First-principles data

Fe4IrAl5 (space group P4/mmm) / PBEsol+DMFT / electronic heat capacity coefficient γ 46.04 mJ/(mol K²)
Fe, thin (0001)-oriented layer, about 8 Å thick, with In for the outermost Fe / PBEsol+DMFT / electronic heat capacity coefficient γ 6.496 mJ/(mol K²)
Co3N (space group P6322) / PBEsol+DMFT / electronic heat capacity coefficient γ 41.68 mJ/(mol K²)
Co2HfBSi (space group #107) / PBEsol+DMFT / electronic heat capacity coefficient γ 7.130 mJ/(mol K²)
CoNi4 (space group I4/mmm) / PBEsol+DMFT / electronic heat capacity coefficient γ 95.50 mJ/(mol K²)
GaMo (space group #141) / PBEsol+DMFT / electronic heat capacity coefficient γ 3.090 mJ/(mol K²)
GaCr2Ta (space group #123) / PBEsol+DMFT / electronic heat capacity coefficient γ 34.584 mJ/(mol K²)
RuSrBa2O6 (space group #148) / PBEsol+DMFT (remark: not the ground state) / electronic heat capacity coefficient γ 55.79 mJ/(mol K²)
WMoN2 (space group #187), on the lattice of ZrWN2 / PBEsol+DMFT / electronic heat capacity coefficient γ 8.864 mJ/(mol K²)
AgTi2 (space group #139), +1.5% uniaxial strain along [100], other dimensions held / PBEsol+DMFT / electronic heat capacity coefficient γ 4.716 mJ/(mol K²)
WV2S2Se4 (space group Cm) / PBEsol+DMFT / electronic heat capacity coefficient γ 19.251 mJ/(mol K²)
Al8Rh2Fe, thin (001)-oriented layer, about 11 Å thick (on the ordered crystal's own axes) / PBEsol+DMFT (remark: not the ground state) / electronic heat capacity coefficient γ 18.78 mJ/(mol K²)
ZnRh2Ir (space group #139) / PBEsol+DMFT / electronic heat capacity coefficient γ 7.456 mJ/(mol K²)
CoLaPO (space group #129), (100) surface plane, 5.8 Å film / PBEsol+DMFT / electronic heat capacity coefficient γ 4.044 mJ/(mol K²)
Sn3Pd2 (space group #194), (0001) surface plane, 6.5 Å film / PBEsol+DMFT / electronic heat capacity coefficient γ 5.525 mJ/(mol K²)
MnTiSc2Si2 (space group #115), (001) surface plane, 21.1 Å film / PBEsol+DMFT / electronic heat capacity coefficient γ 26.724 mJ/(mol K²)